Simulation summary

PtSeS (#156) | r2SCAN+rVV10 | a-axis lattice thermal conductivity at room temperature (r2SCAN, phonon BTE): 81.92 W/mK | component of the lattice thermal conductivity tensor along b at room temperature (DFT-r2SCAN, BTE): 81.92 W/mK | κ$_{ph}$ ∥ c (300 K, BTE, r2SCAN): 4.02 W/mK | Λ$_{50}$ at room temperature (phonon BTE, r2SCAN): 147.0 nm | isotope-pure κ$_{ph}$ at room temperature, averaged over directions (BTE, r2SCAN): 58.71 W/mK | 4ph scattering rate Γ$_{4ph}$ normalised by the total rate for heat-carrying modes at room temperature (BTE with r2SCAN force constants): 4.0 %